Calculated properties

With DFT (r2SCAN), we obtain for LaErS3 [P21/m] a number of electrons in occupied 5d states per La atom of 1.7, a number of electrons in occupied 4f states per La atom of 0.2, a VBM-referenced center of mass of the occupied La 4f partial DOS of -1.72 eV, a number of electrons in occupied 5d states per Er atom of 1.8, a number of electrons in occupied 3p states per S atom of 4.7 and a VBM-referenced center of mass of the occupied S 3p partial DOS of -2.16 eV. Calculations on SrLa$_{2}$Te$_{3}$ [Immm] with r2SCAN+rVV10 yield a reflectance trough wavelength of 540 nm and a reflectivity at the bottom of the spectral dip of 9 %.